Computed values

At the r²SCAN+rVV10 level, BiS in Pnma shows a mean Bader atomic volume of bismuth of 27.4 Å^3 and a mean Bader atomic volume of sulfur of 27.6 Å^3.
According to DFT (r2SCAN), intermetallic Y₂Mg₃Ag₂ in C2/m has a mean Bader atomic volume of yttrium of 19.3 Å^3, a mean Bader atomic volume of magnesium of 16.8 Å^3 and a mean Bader atomic volume of silver of 39.1 Å^3.